* CsKO₃Te [P-3m1]: DFT-r2SCAN energy above the convex hull 0.0 meV per atom, energy of cohesion 3.69 eV per atom, crystal density 4.25 g/cm3, ΔHf (incl. SOC) -1.627 eV per atom